Q: What does VASP (PBEsol) give for a crystal of WS2 with niobium doping of 10^19.5 per cm³, thermally annealed at 425 °C following 1000 °C growth at anion share 0.3 under hydrogen at 10^−3.5 bar (remark: hydrogen from H2 or its compound with the anion, whichever gives it the lower chemical potential)?
A: The log₁₀(p/cm⁻³) is 18.99 and the supersaturation of the dopant is -0.651 eV.

Task: estimate the DFT code (r²SCAN) result for GaSb, doped with 10^20.7 cm⁻³ Be, grown at 700 °C with anion share 0.8.
Answer: log₁₀(p/cm⁻³) 20.70 and log₁₀ of the solute saturation concentration in cm⁻³ 20.58

Q: What does VASP (PBEsol with hybrid band edges) give for 1410 °C-grown diamond (C) B-doped to 10^18.25 cm⁻³?
A: The log₁₀(p/cm⁻³) is 15.87, the log₁₀ of the solute saturation concentration in cm⁻³ is 19.16 and the supersaturation of the dopant is -0.531 eV.

Task: estimate the VASP (PBEsol with hybrid band edges) result for WS2 with 50% WSe2, doped with 10^20.66 cm⁻³ Nb, grown at 650 °C with anion share 0.3.
Answer: log₁₀(p/cm⁻³) 20.66, log₁₀ of the solute saturation concentration in cm⁻³ 20.21 and supersaturation of the dopant 0.328 eV

Q: What does our DFT code (r²SCAN) give for GaP:Be (N_Be = 10^18.75 cm⁻³, T_growth = 850 °C, anion share = 0.7)?
A: The log₁₀(p/cm⁻³) is 18.75, the decimal logarithm of the compensation charge density in cm⁻³ is 13.74 and the supersaturation of the dopant is -0.377 eV.

Task: estimate the VASP (PBEsol with hybrid band edges) result for ZnTe, doped with 10^16.9 cm⁻³ Cu, grown at 600 °C with anion share 0.93.
Answer: log₁₀(p/cm⁻³) 16.71, decimal logarithm of the compensation charge density in cm⁻³ 12.2 and supersaturation of the dopant -0.651 eV

Q: What does HSE06 defect energies in mass action give for the 4H polytype of SiC containing 10^20.2 Al dopant atoms/cm³ after 2150 °C growth in a 10^−1 bar hydrogen ambient with anion share 1 followed by annealing at 1200 °C (remark: hydrogen from H2 or its compound with the anion, whichever gives it the lower chemical potential)?
A: The log₁₀(p/cm⁻³) is 19.21, the decimal logarithm of the compensation charge density in cm⁻³ is 17.29 and the supersaturation of the dopant is -0.0458 eV.

Task: estimate the HSE (33% exact exchange) defect energies in mass action result for beryllium-doped GaP containing 30 mol% GaAs, with a dopant concentration of 10^16.6 cm⁻³, grown at 750 °C and anion share 0.4.
Answer: log₁₀(p/cm⁻³) 16.59 and supersaturation of the dopant -0.986 eV

Task: estimate the VASP (PBEsol with hybrid band edges) result for cadmium-doped InSe containing 20 mol% GaSe, with a dopant concentration of 10^16.7 cm⁻³, grown at 650 °C and anion share 1 (remark: an upper limit).
Answer: log₁₀(p/cm⁻³) 0.0000

Task: estimate the VASP (PBEsol) result for sodium-doped CuGaSe2 with a dopant concentration of 10^18 cm⁻³, grown at 575 °C with anion and copper shares of 0.9 and 1 respectively.
Answer: log₁₀(p/cm⁻³) 20.61, acceptor ionization energy 0.0408 eV, decimal logarithm of the compensation charge density in cm⁻³ 16.34 and supersaturation of the dopant -0.103 eV

Task: estimate the VASP (PBEsol) result for beryllium-doped GaP containing 47 mol% GaAs, with a dopant concentration of 10^15.4 cm⁻³, grown at 600 °C and anion share 0.7.
Answer: log₁₀(p/cm⁻³) 15.40, acceptor ionization energy 0.0303 eV and supersaturation of the dopant -1.16 eV

Task: estimate the VASP (PBEsol) result for GaSb:Si (N_Si = 10^20.38 cm⁻³, T_growth = 700 °C, anion share = 0).
Answer: log₁₀(p/cm⁻³) 20.38 and supersaturation of the dopant -0.0411 eV

Task: estimate the HSE (33% exact exchange) defect energies in mass action result for GaAs with 40% GaSb, doped with 10^18.85 cm⁻³ Be, grown at 500 °C with anion share 0.5.
Answer: log₁₀(p/cm⁻³) 18.85 and supersaturation of the dopant -0.165 eV

Q: What does VASP (PBEsol) give for BAs:Ge (N_Ge = 10^19 cm⁻³, T_growth = 900 °C, anion share = 0.5)?
A: The log₁₀(p/cm⁻³) is 19.00, the acceptor ionization energy is 0.0490 eV, the log₁₀ of the solute saturation concentration in cm⁻³ is 18.67 and the supersaturation of the dopant is 0.109 eV.

Q: What does VASP (PBEsol with hybrid band edges) give for tantalum-doped WSe2 containing 5 mol% WS2, with a dopant concentration of 10^20.61 cm⁻³, grown at 1100 °C and anion share 0.8?
A: The log₁₀(p/cm⁻³) is 20.61, the acceptor ionization energy is 0.160 eV and the supersaturation of the dopant is -0.0380 eV.

Task: estimate the DFT code (r²SCAN) result for a crystal of SnS with thallium doping of 10^20.42 per cm³, thermally annealed at 275 °C following 700 °C growth at anion share 1 under hydrogen at 10^−2.5 bar (remark: hydrogen from H2 or its compound with the anion, whichever gives it the lower chemical potential).
Answer: log₁₀(p/cm⁻³) 20.54, decimal logarithm of the compensation charge density in cm⁻³ 17.23 and supersaturation of the dopant -0.0934 eV

Task: estimate the VASP (PBEsol with hybrid band edges) result for CdTe:As (N_As = 10^17.75 cm⁻³, T_growth = 1000 °C, anion share = 0.2).
Answer: log₁₀(p/cm⁻³) 17.34, decimal logarithm of the compensation charge density in cm⁻³ 17.29 and supersaturation of the dopant -0.679 eV

Task: estimate the DFT code (r²SCAN) result for GaAs:Zn (N_Zn = 10^18.7 cm⁻³, T_growth = 800 °C, anion share = 0).
Answer: log₁₀(p/cm⁻³) 18.70, acceptor ionization energy 0.0222 eV and supersaturation of the dopant -0.485 eV

Q: What does HSE06 defect energies in mass action give for GaSe, doped with 10^17.2 cm⁻³ Cd, grown at 900 °C with anion share 1?
A: The log₁₀(p/cm⁻³) is 15.90, the log₁₀ of the solute saturation concentration in cm⁻³ is 17.39 and the supersaturation of the dopant is -0.0746 eV.

Q: What does VASP (PBEsol with hybrid band edges) give for GaAs:Be (N_Be = 10^19.4 cm⁻³, T_growth = 800 °C, anion share = 0.7)?
A: The log₁₀(p/cm⁻³) is 19.40, the acceptor ionization energy is 0.0202 eV, the log₁₀ of the solute saturation concentration in cm⁻³ is 20.27 and the supersaturation of the dopant is -0.356 eV.

Task: estimate the DFT code (r²SCAN) result for MoS2 with 5% WS2, doped with 10^20.6 cm⁻³ Ta, grown at 900 °C with anion share 0.85 and 10^−4 bar of hydrogen, annealed at 675 °C (remark: hydrogen from H2 or its compound with the anion, whichever gives it the lower chemical potential).
Answer: log₁₀(p/cm⁻³) 20.60, log₁₀ of the solute saturation concentration in cm⁻³ 20.74 and supersaturation of the dopant -0.0980 eV

Task: estimate the HSE (25% exact exchange in Si, 33% in Ge) defect energies with mass action result for Ge–35% Si alloy with gallium doping of 10^19.4 cm⁻³, grown at 850 °C under a hydrogen partial pressure of 10^−1.5 bar and post-annealed at 650 °C.
Answer: log₁₀(p/cm⁻³) 19.40 and supersaturation of the dopant -0.503 eV

Task: estimate the HSE (33% exact exchange) defect energies in mass action result for GaAs with 40% GaP, doped with 10^17.9 cm⁻³ Be, grown at 600 °C with anion share 0.7.
Answer: log₁₀(p/cm⁻³) 17.83 and decimal logarithm of the compensation charge density in cm⁻³ 13.52

Task: estimate the VASP (PBEsol with hybrid band edges) result for 10^20.11 cm⁻³ Ga-doped silicon grown at a temperature of 600 °C.
Answer: log₁₀(p/cm⁻³) 20.09, decimal logarithm of the compensation charge density in cm⁻³ 18.29 and log₁₀ of the solute saturation concentration in cm⁻³ 18.55